Ti3InN (Pm-3m) was studied in r2SCAN, Reuss's bound at 300 K, where its r2SCAN-calculated K_Reuss at room temperature equals 146.3 GPa.
Within AM05, a K substitutional on La (K_La) (15-fold site) in intermetallic LaPtSn₂ (P2₁/m) (sublattice concentration 1/8) is found to have a density of states within about 0.4 eV of the Fermi energy of 0.391 states/eV per atom.
Within r2SCAN+rVV10, W₅Si₃(100) on Nb(110) is found to have a separation work of 3.50 J m⁻², a d_min (film–substrate) of 2.48 angstrom and a contact potential across the interface of -0.379 eV.
Within r2SCAN, Pb₆Se₅S (P6̄2m) is found to have a G_Hill of 24.83 GPa, a VRH Young's modulus of 64.09 GPa, an excess enthalpy over a mechanical mixture of P63/mmc PbS and P63/mmc PbSe of 2.897 meV atom⁻¹, a Poisson's ratio from the Hill-averaged bulk and shear moduli of 0.291, a longitudinal sound speed in the polycrystalline material of 3.271 km/s and a speed of sound (shear waves, polycrystal) of 1.777 km/s.
Within PBEsol, silver indium antimonide (Ag₆InSb) (Pmm2) is found to have a magnetic moment of 0.00 μ_B/atom.
Within r2SCAN+rVV10, TcI₂F₂ (Immm) is found to have a per-atom electron population of the occupied Tc(4d) states of 5.3, a barycentre of the filled part of the Tc 4d band referenced to the valence band edge Ev of -3.23 eV, a per-atom electron population of the occupied I(5p) states of 4.9, a barycentre of the filled part of the I 5p band referenced to the valence band edge Ev of -2.68 eV, a per-atom electron population of the occupied F(2p) states of 5.6 and a barycentre of the filled part of the F 2p band referenced to the valence band edge Ev of -4.22 eV.
Within r2SCAN+rVV10 with HSE06 band edges, ScTaO₄(010) grown on KCl(100) is found to have a valence-band offset (ScTaO₄ minus KCl) of -0.21 eV and a conduction-band offset (ScTaO₄ minus KCl) of -1.01 eV.
Within r2SCAN, Ca₃SiN₃F (C2/c) is found to have an elastic modulus c44 of 58.4 GPa, an elastic modulus c55 of 68.2 GPa, an elastic modulus c66 of 45.8 GPa, an elastic modulus c15 of -12.0 GPa, an elastic modulus c25 of -0.7 GPa and an elastic modulus c35 of 0.1 GPa.
C₁₈H₈O₄ (P2₁/c) was studied in revTPSS (remark: doubtful: it includes the strain energy of another functional's geometry), where its formation energy from the elements equals -0.14 eV per atom.
triclinic BiNiO₃(112) (terminated by O over O and 2 O, from the bulk band edges) was studied in r2SCAN+U, where its surface ionization energy equals 6.38 eV.
magnesium iron fluoride (Mg₂FeF₆) (P4₂/mnm) was studied in r2SCAN+U (remark: without LO-TO splitting), where its top zone-centre optical mode equals 561 cm⁻¹.
Within r2SCAN + spin-orbit coupling, Cu₂HgGeTeSe₃ (Cm) (remark: The undoped crystal's own electrons and holes change the coefficient by 10 μV/K or more up to 10¹⁹ per cm³ at 300 K, up to 10²⁰ at 600 K and up to 10²⁰ at 900 K, and the second set's often at heavier doping and lower temperature too. Those values, of which some even have their sign reversed, hang on the overlap, and on giving electrons and holes the same relaxation time. r2SCAN can close a real gap. HSE06 gives these bands a gap of 0.38 eV) is found to have an intrinsic carrier concentration at room temperature of 7.2e+18 cm^-3, an intrinsic carrier concentration at 600 K of 2e+19 cm^-3 and an intrinsic carrier concentration at 900 K of 4.3e+19 cm^-3.
Be₂Ge₂AsP₃ (C2) was studied in r2SCAN, where its largest linear electro-optic coefficient equals 1.32 pm/V, its maximum n³r equals 42.1 pm/V and its maximum electro-optic figure of merit n³r/ε (ε along the field) equals 3.78 pm/V.
Within r2SCAN, the (011̄8) surface of tantalum carbide (Ta₃C₂) (R3̄m) is found to have an electron work function of 3.57 eV.
a Sc₃Si₅ contact to Si(001), with segregated N was studied in r2SCAN, where its energy per unit interface area equals 0.70 J m⁻².
Within r2SCAN, rock-salt ZrN (Fm3̄m) is found to have a Zr root mean square displacement (1D RMSD) at 0 K of 0.033 angstrom and a N root mean square displacement (1D RMSD) at 0 K of 0.052 angstrom.